Calculated properties

formula, symmetry, system, method, remark, result, expt.
PdCo₄Ti₅, P4/mmm, -, DFT (r2SCAN), -, bulk modulus 157 GPa, -
Pm-3m ZrRh3(111) on P63/mmc Ta2GaC(0001), -, -, r²SCAN+rVV10, -, work of separation 5.52 J/m²; shortest distance across 2.51 Å; contact potential -0.469 eV, -
ZrCuSiAs-type LaZnAsO, P4/nmm, "La vacancy, in the growth that favours it most", r²SCAN with HSE06 band edges, -, formation energy with Fermi level at valence band top (charge 0) 3.93 eV; formation energy with Fermi level at valence band top (charge -1) 3.94 eV; formation energy with Fermi level at valence band top (charge -2) 4.00 eV; formation energy with Fermi level at valence band top (charge -3) 4.14 eV, -
SrCrSnP₃O₁₂, R3̄, -, r²SCAN+U, -, mean electron effective mass 2.40 m_e, -
VMgP₂O₇, P1̄, -, r²SCAN+U, -, net magnetic moment 0.27 μB/atom, -
RhTe(101̄0) on a tetragonal MoO₂(101) substrate, -, -, r²SCAN+rVV10, -, work of separation 0.75 J/m²; shortest distance across 2.75 Å, -
Ga₄Zn₃CuCa₂, P4̄m2, -, DFT (r2SCAN), -, wavelength (dip in reflectance) 520 nm; reflectance (dip in reflectance) 50 %, -
Sc₂NiNa₃O₆, C2/m, -, r²SCAN+U, -, Curie Weiss temperature -1.5 K, -
"non-crystalline Ta₂O₅-ZrO₂-HfO₂ (37.3 mol% HfO₂ and 24.2 mol% Ta₂O₅, balance ZrO₂)", -, -, r²SCAN with HSE06's shift, a learned potential made the glass, computed Tauc gap 4.940 eV; refractive index at 633 nm 2.124, -
TbCe₂Rb₃S₆, C2/m, -, r²SCAN+rVV10 shifted to the HSE06 gap, 4f levels left out, onset of direct absorption at 1 per μm 3.01 eV; computed onset above band gap 0.08 eV; onset of direct absorption at 10 per μm 5.40 eV; direct absorption at 589 nm 0.00 per μm; efficiency of an ideal solar cell 0.5 μm thick by direct absorption 3.8 %, -
SrCF, C2/m, -, r²SCAN+SOC, -, r2SCAN gap with the coupling 3.97 eV, -
Zn₅Cu₂Pd, I4/mmm, -, DFT (r2SCAN), -, unscreened plasma energy of free electrons 8.14 eV; least unscreened plasma energy over polarisations 7.39 eV; lowest plasmon 13.47 eV; plasmonic quality −ε1/ε2 at 633 nm 1.5; sunlight absorbed by an opaque piece 22 %; daylight through a 10 nm film 36 %, -
NiVZr₆O₂, Amm2, -, EV93, -, density of states within about 0.4 eV of the Fermi level 0.769 states/eV per atom; spin polarisation near the Fermi level -11.91 %; largest spin moment on one atom 1.228 μB, -
Ti₆CdLi₂C₃, Cm, -, hybrid DFT (HSE06), -, volume 14.8 Å³/atom, -
V₄MnNiO₁₂, C2, -, r²SCAN+U, -, elastic constant (C46) -4.4 GPa, -
Ir₂Si(100) on a Cu₃NbSe₄(100) substrate, -, -, r²SCAN+rVV10, -, shortest distance across 2.29 Å; interface dipole -0.317 eV, -
Hf2Rh5Sb, Pbam, -, DFT (r2SCAN), -, plasma frequency 0.84 eV; rms Fermi velocity 2.69 ×10⁵ m/s; resistivity times mean free path 214 ×10⁻¹⁶ Ω m²; lowest plasma frequency 0.74 eV; highest plasma frequency 0.93 eV; resistivity times mean free path along best axis 173 ×10⁻¹⁶ Ω m², -
H₂Cd₂O₃, P3̄m1, -, DFT (LDA), -, volume 10.4 Å³/atom, -
TiSr₂O₄, P2₁/c, 300 K, DFT (r2SCAN), -, frequency below which heat is carried (50%) 52 cm-1; frequency below which heat is carried (90%) 213 cm-1, -
IrPSe, P213, -, DFT (r2SCAN), -, shear modulus 125 GPa; Young's modulus 306 GPa; Poisson ratio 0.23; density 10.1 g/cm³; hydrostatic bulk modulus 187 GPa; universal anisotropy index 0.28, "density 10.3 g/cm³ (pyrite type, 298 K, ordered, X-ray density)"
ordered Ba₀.₅Sr₀.₅AuAs, P3̄m1, "(1,1) superlattice", AM05, -, formation energy -0.92 eV/atom, -
SrCu₂B₂O₆, I4̄2m, 300 K, DFT (r2SCAN), -, cubic forces at classical thermal displacements percent of harmonic 14, -
IrTa, P4/nmm, -, SCAN+rVV10, -, density of states within about 0.2 eV of the Fermi level 0.792 states/eV per atom; mean Fermi velocity 4.748 10⁵ m/s, -
Cr₂MnS₄, C2/m, -, r²SCAN shifted to the HSE06 gap, -, computed onset above band gap 0.33 eV; onset of direct absorption at 10 per μm 2.40 eV; direct absorption at 589 nm 0.38 per μm; efficiency of an ideal solar cell 0.5 μm thick by direct absorption 16.7 %, -